Computed values

1. Au₂CuSn (Fm3̄m): r²SCAN cell volume 284.3 Å³, number of formula units Z 4
2. AuPt₃ (Pm3̄m): PBEsol cell volume 61.89 Å³, number of atoms in the cell 4, volume per atom 15.47 Å³
3. chalcopyrite GeP₂Zn (I4̄2d): r²SCAN cell volume (Z = 4) 317.9 Å³
4. La4Y4Bi3Sb (I4mm): HSE06 cell volume (Z = 2) 772.2 Å³
5. Cd₄PbS₃Te₂ (Cm): r²SCAN cell volume (Z = 2) 612.0 Å³, volume per atom 30.60 Å³
6. Ba₂S₂Te₂Zr (I4/mmm): PBEsol cell volume (14 atoms) 427.3 Å³
7. AgLiO₂ (Cmme): r²SCAN cell volume (16 atoms) 180.0 Å³
8. RbNa2Ag3P2 (R-3m): PBEsol cell volume (hexagonal axes, Z = 3) 555.0 Å³